Crystal, Symmetry, Method, Remark, Net magnetic moment [μB per formula unit]
Fe₄Os₃Ir₉, "Pm3̄n, No. 223", r2SCAN, -, 0.00
Rb3Cd2Cl7, I4/mmm, r2SCAN+rVV10, -, 0.00
Ba₅Ag₂N, "Fmmm, No. 69", r2SCAN+rVV10, -, 0.66
Cs₂ThF₆, "P3̄1m, No. 162", HSE06, -, 0.00
AgCuInGaS₄, "I4̄, No. 82", r2SCAN, -, 0.00
Li₂PtGa, "F4̄3m, No. 216", r2SCAN, -, 0.00
MgCr2Al10, Cmcm, r2SCAN, -, 5.06
Eu₃In₂P₄, "Pnnm, No. 58", rVV10, -, 20.87
Mo₄Ga₃Al₁₇, "P321, No. 150", r2SCAN, -, 0.00
KVO2, P41212, r2SCAN, -, 2.0
HfVTi₂S₈, "P3m1, No. 156", r2SCAN+rVV10, another spin order may be lower, 1.01
Bi₂Si₃O₆(BO₃)₂, "I2₁3, No. 199", r2SCAN, -, 0.00
RbAgO, "I4/mmm, No. 139", PBEsol, -, 0.00
Ta4WC4, P4/nmm, r2SCAN, -, 0.00
Ra₂NiPdH₆, "I4/mmm, No. 139", r2SCAN, -, 0.00
La₂NiI₂, "P6̄m2, No. 187", r2SCAN, -, 0.92